Simulation summary

crystal, space group, case, theory, remark, result
Ti2SbSe2, R-3m, -, r²SCAN+rVV10, -, density of states at the Fermi level with spin-orbit coupling 0.90 per eV per atom
film of cubic AlSb(110) on orthorhombic BiInO3(010), -, -, r²SCAN+rVV10, -, separation work 1.68 J m⁻²; shortest interatomic distance across the interface 1.76 Å; interface dipole potential step ΔV 0.61 eV
normal spinel Mg2TiO4, -, Mg_i, r²SCAN with HSE06 band edges, further charges may be stable, ε(1+/2+) − Ev 3.30 eV; Ec − ε(1+/2+) 3.00 eV
Y-Sc-Pt compound YSc2Pt, "Immm, No. 71", -, r2SCAN, -, "energy width ΔE of the hyperbolic window 0.00 eV; mean ε2 over 800–2500 nm (interband only, no Drude term) 27"
manganese tungsten oxide (Mn6WO12), "R-3, No. 148", (11-20) surface, r2SCAN, -, specific surface energy 0.57 J m⁻²
barium ruthenium phosphide (BaRuP), "P4/nmm, No. 129", -, mBEEF, -, heat of formation -0.91 eV atom⁻¹
film of cubic YB6(111) on hexagonal Zr(0001), -, -, r²SCAN+rVV10, -, separation work 3.38 J m⁻²; shortest interatomic distance across the interface 2.29 Å; Φ(YB6) − Φ(Zr) 0.0314 eV
Si28C3N, "I-43m, No. 217", -, B3LYP, -, net magnetization 0.00 Bohr magnetons per atom
Ba2CaSeO6, "Fm-3m, No. 225", -, r2SCAN, -, bulk elastic modulus 123 GPa
amorphous Si0.7Al0.3O1.59N0.18 on 4H-SiC, -, -, dielectric-dependent PBE0, a learned potential made the glass, "computed Eg,ins 8.084 eV"
6H-Ba3Cr2WO9, "P63/mmc, No. 194", at 300 K, r²SCAN+U, -, "κL,a 6.2 W/m·K; κL,b 6.2 W/m·K; phonon thermal conductivity parallel to c 7.1 W/m·K"
barium palladium arsenide (BaPdAs), "P-6m2, No. 187", "(11-20) surface, 8.6 Å film", PBEsol+SOC, -, specific surface energy 0.90 J m⁻²